Ga₃AsS₃ [Pmn2₁]
functional: r²SCAN+rVV10
net moment: 0.00 μB/formula unit

ScIrSi [P-62m]
functional: r2SCAN
net moment: 0.00 μB per formula unit

La₂Cd₃Pb₃ [Pmmm]
functional: PBE
magnetic moment per formula unit: 0.00 μB

SmBi₈ [P3̄m1]
functional: r²SCAN+rVV10
remark: 4f moments left out
net magnetic moment: 0.00 μB/formula unit

Pt2Co2SiPd3 [Pm]
functional: PBEsol
remark: another spin order may be lower
total magnetic moment per formula unit: 4.39 μB

SmScO3 [Pnma]
functional: HLE16
remark: other calculations of this phase find no net moment
net magnetic moment: 5.0 μB per formula unit

α-Nb₃Br₈
functional: r²SCAN+rVV10
total magnetic moment: 0.00 μB per formula unit

SnBr₂ [Pnma]
functional: r²SCAN+rVV10
net moment per formula unit: 0.00 μB

MgTi2Ta2N6 [C2/m]
functional: r2SCAN
total spin moment: 0.00 μB/formula unit

B19 TiAu martensite
functional: PBE
remark: other calculations of this phase find no net moment
magnetic moment: 0.91 μB/formula unit

Fe₇Si [I4/mmm]
functional: r2SCAN
magnetic moment: 17.58 μB per formula unit

RuPdCo [P3m1]
functional: PBEsol+SOC
remark: another spin order may be lower
net magnetic moment: 1.91 μB/formula unit